Computed values

[DFT (r2SCAN)] TiWO5 (Amm2): longest distance from Ti to its first shell of neighbours = 1.995 Å